Calculated properties

strontium gallium oxide SrGa$_4$O$_7$ (#31), hole transport | r2SCAN + SOC (remark: The holes are so heavy that they may hop rather than move in bands, which the calculation assumes) | Seebeck coefficient at 900 K (doping 1e+18 per cm³): 820 μV/K | Seebeck coefficient at 900 K (doping 1e+19 per cm³): 621 μV/K | Seebeck coefficient at 900 K (doping 1e+20 per cm³): 423 μV/K | Seebeck coefficient at 900 K (doping 1e+21 per cm³): 224 μV/K
Pd$_6$SiSb$_2$ (10$\bar{1}$0) surface (#189), 18.1 Å film | PBEsol | surface energy: 0.97 J/m2